First-principles data

We ran r²SCAN on Ni2TaIn in P4/mmm and found that its colour CIELAB (L*) is 74, its colour CIELAB (a*) is -2, its colour CIELAB (b*) is -2 and its colour CIELAB (C*) is 3.
When Sr2MgRh2 in P4/mbm is calculated with r²SCAN, the colour CIELAB (L*) is 76, the colour CIELAB (a*) is 3, the colour CIELAB (b*) is -1 and the colour CIELAB (C*) is 3.
We ran r2SCAN+rVV10 on ScTe3 in P21/m and found that its colour CIELAB (L*) is 67, its colour CIELAB (a*) is 7, its colour CIELAB (b*) is 0.00 and its colour CIELAB (C*) is 7.
We ran r2SCAN+rVV10 on BaPd2As in I4_1/amd and found that its colour CIELAB (L*) is 68, its colour CIELAB (a*) is 2, its colour CIELAB (b*) is 2 and its colour CIELAB (C*) is 3.
We ran r²SCAN on Zr3Zn3Al2 in Cmcm and found that its colour CIELAB (L*) is 75, its colour CIELAB (a*) is 2, its colour CIELAB (b*) is 7 and its colour CIELAB (C*) is 7.
When Nb4SiB in P4/mcc is calculated with r²SCAN, the colour CIELAB (L*) is 80, the colour CIELAB (a*) is 1, the colour CIELAB (b*) is 3 and the colour CIELAB (C*) is 4.
When W3PdB3 in Cmcm is calculated with r²SCAN, the colour CIELAB (L*) is 79, the colour CIELAB (a*) is -2, the colour CIELAB (b*) is 2 and the colour CIELAB (C*) is 2.
We ran r²SCAN on BaAg2Ge2 in I4/mmm and found that its colour CIELAB (L*) is 71, its colour CIELAB (a*) is -1, its colour CIELAB (b*) is 0.00 and its colour CIELAB (C*) is 1.
We ran r2SCAN+rVV10 on CoVSe4 in Cm and found that its colour CIELAB (L*) is 72, its colour CIELAB (a*) is -1, its colour CIELAB (b*) is 4 and its colour CIELAB (C*) is 4.
When CaIrAs in Cmcm is calculated with r²SCAN, the colour CIELAB (L*) is 78, the colour CIELAB (a*) is 1, the colour CIELAB (b*) is 5 and the colour CIELAB (C*) is 5.
When NaYCu2Sb2 in P-3m1 is calculated with r²SCAN, the colour CIELAB (L*) is 71, the colour CIELAB (a*) is 5, the colour CIELAB (b*) is 4 and the colour CIELAB (C*) is 6.
When CaLa2Au in Cmcm is calculated with r²SCAN, the colour CIELAB (L*) is 84, the colour CIELAB (a*) is -2, the colour CIELAB (b*) is 9 and the colour CIELAB (C*) is 10.
We ran r2SCAN+rVV10 on BiSbP in P-1 and found that its colour CIELAB (L*) is 82, its colour CIELAB (a*) is -2, its colour CIELAB (b*) is -1 and its colour CIELAB (C*) is 2.
We ran r²SCAN on Sr2Pd6SnB in R-3m and found that its colour CIELAB (L*) is 79, its colour CIELAB (a*) is -6, its colour CIELAB (b*) is 8 and its colour CIELAB (C*) is 11.
When hcp In is calculated with r²SCAN, the colour CIELAB (L*) is 97, the colour CIELAB (a*) is 0.00, the colour CIELAB (b*) is 0.00 and the colour CIELAB (C*) is 0.00.
We ran r²SCAN on Ca2Au3Bi in Pmm2 and found that its colour CIELAB (L*) is 70, its colour CIELAB (a*) is 7, its colour CIELAB (b*) is -1 and its colour CIELAB (C*) is 8.
When Ag7Te2S2 in C2/m is calculated with r²SCAN, the colour CIELAB (L*) is 60, the colour CIELAB (a*) is 1, the colour CIELAB (b*) is -6 and the colour CIELAB (C*) is 6.
We ran r²SCAN on Hf6ZnIn in P4/mmm and found that its colour CIELAB (L*) is 82, its colour CIELAB (a*) is 0.00, its colour CIELAB (b*) is 6 and its colour CIELAB (C*) is 6.
When Ba2PdGa4Ge3 in P-4m2 is calculated with r²SCAN, the colour CIELAB (L*) is 79, the colour CIELAB (a*) is 1, the colour CIELAB (b*) is -1 and the colour CIELAB (C*) is 2.
We ran r²SCAN on TiMnCoRh in F-43m and found that its colour CIELAB (L*) is 82, its colour CIELAB (a*) is -1, its colour CIELAB (b*) is -1 and its colour CIELAB (C*) is 1.
When LuAu4 in I4/m is calculated with r²SCAN, the colour CIELAB (L*) is 82, the colour CIELAB (a*) is 0.00, the colour CIELAB (b*) is 4 and the colour CIELAB (C*) is 4.
We ran r²SCAN on Zr3Bi2Te in Cmcm and found that its colour CIELAB (L*) is 76, its colour CIELAB (a*) is 0.00, its colour CIELAB (b*) is 4 and its colour CIELAB (C*) is 4.
When SrRhV2O8 in P-3m1 is calculated with r²SCAN, the colour CIELAB (L*) is 47, the colour CIELAB (a*) is -5, the colour CIELAB (b*) is 0.00 and the colour CIELAB (C*) is 5.
When Zn3Al in C2/m is calculated with r²SCAN, the colour CIELAB (L*) is 91, the colour CIELAB (a*) is 8, the colour CIELAB (b*) is 1 and the colour CIELAB (C*) is 8.